{"formula": "CoNb2O6", "sg": "C2/m", "xc": "r2SCAN+U shifted to the HSE06 gap", "zero-frequency electronic refractive index": 2.16, "high-frequency dielectric constant ε∞": 4.65, "RI at 589 nm": 2.22, "birefringence in the long-wavelength limit": 0.181, "Δn(589 nm)": 0.199, "Abbe value": 27}
{"formula": "Fr3Ca2I2Br5", "sg": "I4/mmm, No. 139", "xc": "r2SCAN+rVV10 shifted to the HSE06 gap", "zero-frequency electronic refractive index": 1.78, "high-frequency dielectric constant ε∞": 3.17, "RI at 589 nm": 1.82, "birefringence in the long-wavelength limit": 0.012, "Δn(589 nm)": 0.014, "Abbe value": 31}
{"formula": "C9H7Cl2NO", "sg": "P-1, No. 2", "xc": "r2SCAN+rVV10 shifted to the HSE06 gap", "zero-frequency electronic refractive index": 1.91, "high-frequency dielectric constant ε∞": 3.66, "RI at 589 nm": 2.02, "birefringence in the long-wavelength limit": 0.514, "Δn(589 nm)": 0.616, "Abbe value": 8.5}
{"formula": "La4Cu3MoO12", "sg": "P21/m", "xc": "r2SCAN shifted to the HSE06 gap", "zero-frequency electronic refractive index": 2.05, "high-frequency dielectric constant ε∞": 4.19, "RI at 589 nm": 2.13, "birefringence in the long-wavelength limit": 0.038, "Δn(589 nm)": 0.061, "Abbe value": 15}
{"formula": "Na4CdUO6", "sg": "C2/m, No. 12", "xc": "r2SCAN shifted to the HSE06 gap", "zero-frequency electronic refractive index": 1.88, "high-frequency dielectric constant ε∞": 3.55, "RI at 589 nm": 1.93, "birefringence in the long-wavelength limit": 0.074, "Δn(589 nm)": 0.080, "Abbe value": 28}
{"formula": "Pb3As2Te2S4", "sg": "R-3m, No. 166", "xc": "r2SCAN shifted to the HSE06 gap + spin-orbit coupling", "zero-frequency electronic refractive index": 4.84, "high-frequency dielectric constant ε∞": 23.4, "RI at 589 nm": 5.75, "birefringence in the long-wavelength limit": 0.303, "Δn(589 nm)": 0.267, "photon energy at which the direct absorption coefficient reaches 1 μm⁻¹ [eV]": 0.64}
{"formula": "C15H14N4O6", "sg": "P-1, No. 2", "xc": "r2SCAN+rVV10 shifted to the HSE06 gap", "zero-frequency electronic refractive index": 2.03, "high-frequency dielectric constant ε∞": 4.12, "RI at 589 nm": 2.52, "birefringence in the long-wavelength limit": 0.911, "Δn(589 nm)": 1.608, "photon energy at which the direct absorption coefficient reaches 1 μm⁻¹ [eV]": 2.24}
{"formula": "C10H14GeN6O4", "sg": "C2/c, No. 15", "xc": "r2SCAN+rVV10 shifted to the HSE06 gap", "zero-frequency electronic refractive index": 1.74, "high-frequency dielectric constant ε∞": 3.02, "RI at 589 nm": 1.78, "birefringence in the long-wavelength limit": 0.259, "Δn(589 nm)": 0.282, "Abbe value": 21}
{"formula": "C10H6O4N4", "sg": "Fmmm", "xc": "r2SCAN+rVV10 shifted to the HSE06 gap", "zero-frequency electronic refractive index": 1.92, "high-frequency dielectric constant ε∞": 3.70, "RI at 589 nm": 2.03, "birefringence in the long-wavelength limit": 0.596, "Δn(589 nm)": 0.706, "Abbe value": 9.6}
{"formula": "Cs(NH3)NH2", "sg": "Pnma, No. 62", "xc": "r2SCAN shifted to the HSE06 gap", "zero-frequency electronic refractive index": 1.64, "high-frequency dielectric constant ε∞": 2.69, "RI at 589 nm": 1.66, "birefringence in the long-wavelength limit": 0.044, "Δn(589 nm)": 0.057, "Abbe value": 36}
{"formula": "C10H14Br2ClN", "sg": "P-1", "xc": "r2SCAN+rVV10 shifted to the HSE06 gap", "zero-frequency electronic refractive index": 1.77, "high-frequency dielectric constant ε∞": 3.12, "RI at 589 nm": 1.80, "birefringence in the long-wavelength limit": 0.276, "Δn(589 nm)": 0.309, "Abbe value": 28}
{"formula": "Pr2(C2O4)(HPO3)2·4H2O", "sg": "P-1, No. 2", "xc": "r2SCAN shifted to the HSE06 gap", "zero-frequency electronic refractive index": 1.58, "high-frequency dielectric constant ε∞": 2.51, "RI at 589 nm": 1.60, "birefringence in the long-wavelength limit": 0.100, "Δn(589 nm)": 0.106, "Abbe value": 61}
{"formula": "Li3Ca2NbO6", "sg": "C2/m", "xc": "r2SCAN shifted to the HSE06 gap", "zero-frequency electronic refractive index": 1.89, "high-frequency dielectric constant ε∞": 3.58, "RI at 589 nm": 1.93, "birefringence in the long-wavelength limit": 0.065, "Δn(589 nm)": 0.069, "Abbe value": 35}
{"formula": "Y2SiS5", "sg": "P21/c", "xc": "r2SCAN shifted to the HSE06 gap", "zero-frequency electronic refractive index": 2.51, "high-frequency dielectric constant ε∞": 6.31, "RI at 589 nm": 2.64, "birefringence in the long-wavelength limit": 0.080, "Δn(589 nm)": 0.093, "Abbe value": 15}
{"formula": "RbLiGeBr4", "sg": "P21/m, No. 11", "xc": "r2SCAN+rVV10 shifted to the HSE06 gap", "zero-frequency electronic refractive index": 1.92, "high-frequency dielectric constant ε∞": 3.69, "RI at 589 nm": 1.99, "birefringence in the long-wavelength limit": 0.096, "Δn(589 nm)": 0.134, "Abbe value": 16}
{"formula": "MnGa2Cl8", "sg": "C2/m, No. 12", "xc": "r2SCAN+U+rVV10 shifted to the HSE06 gap", "zero-frequency electronic refractive index": 1.74, "high-frequency dielectric constant ε∞": 3.04, "RI at 589 nm": 1.77, "birefringence in the long-wavelength limit": 0.059, "Δn(589 nm)": 0.063, "Abbe value": 41}